At the vdW-DF-cx level, defect chalcopyrite CdAl2S4 in I-4 shows a unit cell volume (Z = 2) of 311.7 Å³ and a volume per atom of 22.26 Å³. According to DFT (LDA), YPd4HgCd in Cmmm has a unit cell volume (Z = 4) of 464.0 Å³ and a volume per atom of 16.57 Å³. At the DFT-PBEsol level, PdPt5B2 in Immm shows a volume of the conventional unit cell (16 atoms) of 212.3 Å³. At the optPBE-vdW level, PtAg5 in C2/m shows a cell volume (12 atoms) of 210.1 Å³. At the HSEsol level, GdAgHg7Cd3Te4Se8 in P1 shows a unit cell volume of 728.9 Å³ and a number of atoms in the cell of 24. At the PBE+D3(BJ) level, Ti2S3Se in P3m1 shows a unit cell volume of 114.3 Å³, a number of formula units Z of 1 and a volume per atom of 19.06 Å³. At the DFT (r2SCAN) level, La2Be2O5 in C2/c shows a unit cell volume of 411.5 Å³, a number of formula units Z of 4 and a volume per atom of 11.43 Å³. According to DFT-PBEsol, GeSiC in I-4m2 has a cell volume of 165.6 Å³, a number of atoms in the cell of 12 and a volume per atom of 13.80 Å³. According to DFT-PBEsol, wurtzite InSb in P63mc has a unit cell volume of 138.7 Å³, a number of atoms in the cell of 4 and a volume per atom of 34.66 Å³. According to r²SCAN+rVV10, Ag2MgSnSeS3 in Cm has a volume of the unit cell (Z = 2) of 389.1 Å³ and a volume per atom of 24.32 Å³. According to DFT (r2SCAN), ZnCo4S8 in F-43m has a cell volume (Z = 4) of 850.7 Å³ and a volume per atom of 16.36 Å³. According to r²SCAN+rVV10, CsAuSnS3 in C2/m has a unit cell volume of 725.3 Å³ and a number of formula units Z of 4. According to MACE-MPA-0 (machine-learned potential), Ru2RhNiAl4 in P4mm has a volume of the conventional unit cell (8 atoms) of 105.8 Å³. At the rVV10 level, Hf3Se4Te2 in C2/m shows a cell volume V (Z = 2) of 503.3 Å³. At the DFT (LDA) level, RuGe in Pm-3m shows a cell volume of 26.42 Å³, a number of atoms in the cell of 2 and a volume per atom of 13.21 Å³. According to PET-MAD-S 1.6 (machine-learned potential), Cd6S2Se3Te in Pm has a conventional cell volume (12 atoms) of 343.1 Å³ and a volume per atom of 28.60 Å³. At the r²SCAN+rVV10 level, CsGdZnTe3 in Cmcm shows a unit cell volume (24 atoms) of 867.6 Å³ and a volume per atom of 36.15 Å³. According to hybrid DFT (HSE06), Ba4Hf3O10 in I4/mmm has a unit cell volume (Z = 2) of 524.6 Å³. At the DFT (r2SCAN) level, CaAu2Zr3O8 in P-3m1 shows a unit cell volume (Z = 2) of 381.9 Å³. According to r²SCAN+SOC, Ga3SbNAs3 in Pmm2 has a unit cell volume (8 atoms) of 171.6 Å³. According to PET-OMat-S (machine-learned potential), SnC in R3m has a unit cell volume (hexagonal axes, 24 atoms) of 401.8 Å³. At the DFT (r2SCAN) level, Hf4CoNi3 in Pmm2 shows a conventional cell volume (Z = 1) of 127.2 Å³. According to DFT (r2SCAN), TaWMoRe in F-43m has a unit cell volume (16 atoms) of 254.9 Å³. According to DFT (r2SCAN), Y2WMo in P4mm has a unit-cell volume of 92.52 Å³ and a number of formula units Z of 1. At the PBE0 level, double perovskite Ba2CaWO6 in Fm-3m shows a unit cell volume of 591.6 Å³ and a number of atoms in the cell of 40. According to PET-OMAD-S (machine-learned potential), GaIn2BN4 in P3m1 has a cell volume (Z = 1) of 96.49 Å³ and a volume per atom of 12.06 Å³. At the r²SCAN+rVV10 level, Al3AsO6 in R3 shows a conventional cell volume (hexagonal axes, 60 atoms) of 625.8 Å³. At the DFT (LDA) level, Bi3Sb in Pm shows a cell volume of 132.7 Å³ and a number of formula units Z of 1. According to r²SCAN+rVV10, RbCu2AuTe2 in C2/m has a conventional cell volume (Z = 4) of 607.0 Å³ and a volume per atom of 25.29 Å³. At the SevenNet-l3i5 (machine-learned potential) level, HfWMn4 in F-43m shows a unit-cell volume of 322.2 Å³ and a number of atoms in the cell of 24. At the hybrid DFT (HSE06) level, Fe4AsP3Se4 in P1 shows a volume of the unit cell of 173.3 Å³ and a number of formula units Z of 1. According to AM05, fcc Ir has a volume of the unit cell of 55.88 Å³ and a number of atoms in the cell of 4.